Y3Ag4AlS8 (C2/m, No. 12)
functional: r2SCAN+rVV10 shifted to the HSE06 gap
calculated onset above band gap: 0.75 eV
onset of direct absorption at 10 per μm: 3.15 eV
direct absorption at 589 nm: 0.50 per μm
efficiency of an ideal solar cell 0.5 μm thick by direct absorption: 12.0 %

Bi2SeS2 (R-3m, No. 166)
functional: r2SCAN+rVV10 shifted to the HSE06 gap
calculated onset above band gap: 0.49 eV
onset of direct absorption at 10 per μm: 2.23 eV
direct absorption at 589 nm: 7.2 per μm
efficiency of an ideal solar cell 0.5 μm thick by direct absorption: 22.1 %

gamma-MnO2 (C2/m, No. 12)
functional: r2SCAN+U shifted to the HSE06 gap
calculated onset above band gap: 0.41 eV
onset of direct absorption at 10 per μm: 3.29 eV
direct absorption at 589 nm: 0.00 per μm
efficiency of an ideal solar cell 0.5 μm thick by direct absorption: 7.2 %

Y2Te2S (Ibam, No. 72)
functional: r2SCAN+rVV10 shifted to the HSE06 gap
calculated onset above band gap: 1.33 eV
onset of direct absorption at 10 per μm: 2.74 eV
direct absorption at 589 nm: 4.2 per μm
efficiency of an ideal solar cell 0.5 μm thick by direct absorption: 4.1 %

Tl3MoCl7 (Cm, No. 8)
functional: r2SCAN+U+rVV10 shifted to the HSE06 gap
calculated onset above band gap: 0.14 eV
onset of direct absorption at 10 per μm: 3.68 eV
direct absorption at 589 nm: 3.9 per μm
efficiency of an ideal solar cell 0.5 μm thick by direct absorption: 27.9 %

Tl3Pm2HoSe6 (C2/m)
functional: r2SCAN+rVV10 shifted to the HSE06 gap
remark: 4f levels left out
calculated onset above band gap: 1.02 eV
onset of direct absorption at 10 per μm: 3.42 eV
direct absorption at 589 nm: 0.00 per μm
efficiency of an ideal solar cell 0.5 μm thick by direct absorption: 5.2 %

BaCuF5 (Immm, No. 71)
functional: r2SCAN shifted to the HSE06 gap
calculated onset above band gap: 1.27 eV
onset of direct absorption at 10 per μm: 3.79 eV
direct absorption at 589 nm: 0.00 per μm
efficiency of an ideal solar cell 0.5 μm thick by direct absorption: 2.7 %

FrRb2Au3 (P4/mmm, No. 123)
functional: r2SCAN shifted to the HSE06 gap+SOC
calculated onset above band gap: 1.13 eV
onset of direct absorption at 10 per μm: 2.16 eV
direct absorption at 589 nm: 8.2 per μm
efficiency of an ideal solar cell 0.5 μm thick by direct absorption: 5.5 %

Ge4TeSe3 (Pmn2_1, No. 31)
functional: r2SCAN+rVV10 shifted to the HSE06 gap
calculated onset above band gap: 0.10 eV
onset of direct absorption at 10 per μm: 1.22 eV
direct absorption at 589 nm: 97 per μm
efficiency of an ideal solar cell 0.5 μm thick by direct absorption: 27.1 %

SrLaCuSe3 (Cmcm, No. 63)
functional: r2SCAN+rVV10 shifted to the HSE06 gap
calculated onset above band gap: 0.57 eV
onset of direct absorption at 10 per μm: 3.50 eV
direct absorption at 589 nm: 0.00 per μm
efficiency of an ideal solar cell 0.5 μm thick by direct absorption: 8.6 %

TlTaOBr2Cl2 (C2, No. 5)
functional: r2SCAN+rVV10 shifted to the HSE06 gap
calculated onset above band gap: 0.47 eV
onset of direct absorption at 10 per μm: 3.22 eV
direct absorption at 589 nm: 0.00 per μm
efficiency of an ideal solar cell 0.5 μm thick by direct absorption: 5.5 %

Tl4TeCl2 (I-42d, No. 122)
functional: r2SCAN shifted to the HSE06 gap+SOC
calculated onset above band gap: 0.32 eV
onset of direct absorption at 10 per μm: 2.12 eV
direct absorption at 589 nm: 9.6 per μm
efficiency of an ideal solar cell 0.5 μm thick by direct absorption: 23.6 %